Calculated properties

r²SCAN+rVV10 gives Cd2SbAs2I (#15) a conventional cell volume (24 atoms) of 693.4 Å³.
r²SCAN gives Cd4Cu7Ge (#2) a conventional cell volume (12 atoms) of 176.9 Å³.
r²SCAN+rVV10 predicts that Cs2IBr3F2 (#107) has a conventional cell volume of 536.8 Å³ and a number of formula units Z of 2.
r²SCAN+rVV10 predicts that Cs3SbS3 (#198) has a conventional cell volume (28 atoms) of 1066 Å³.
r²SCAN gives Ti4YLa3O14 (#166) a conventional cell volume (hexagonal axes) of 830.3 Å³, a number of formula units Z of 3 and a volume per atom of 12.58 Å³.
Stillinger-Weber (force field) predicts that Cd7ZnS2Se4Te2 (#44) has a conventional cell volume of 886.0 Å³ and a number of formula units Z of 2.
r²SCAN+U gives Co4Na6O9Cl (#8) a conventional cell volume of 1013 Å³, a number of atoms in the cell of 80 and a volume per atom of 12.66 Å³.
r²SCAN gives InGa4N5 (R3m) a conventional cell volume (hexagonal axes, 30 atoms) of 365.4 Å³.
r²SCAN predicts that LiSb(BO3)2 (R-3c) has a conventional cell volume (hexagonal axes) of 597.6 Å³ and a number of atoms in the cell of 60.
r²SCAN+rVV10 predicts that PtMoHfS6 (#156) has a conventional cell volume (Z = 1) of 177.7 Å³.
r²SCAN gives AlTi2C MAX phase a conventional cell volume (Z = 2) of 110.8 Å³.
GGA-PBEsol predicts that AuCu3Sn4 (C2/m) has a conventional cell volume (16 atoms) of 309.6 Å³.
r²SCAN predicts that K2Ba2Te2O9 (P63/mmc) has a conventional cell volume of 525.0 Å³ and a number of formula units Z of 2.
GGA-PBEsol predicts that PdHf2P (#63) has a conventional cell volume of 289.9 Å³, a number of formula units Z of 4 and a volume per atom of 18.12 Å³.
HSE gives In2Cu2Pd3 (#166) a conventional cell volume (hexagonal axes) of 336.7 Å³ and a number of formula units Z of 3.
PET-OMAD-S (machine-learned potential) predicts that Zn2Cu4Si2Te7Se (#1) has a conventional cell volume of 407.5 Å³ and a number of formula units Z of 1.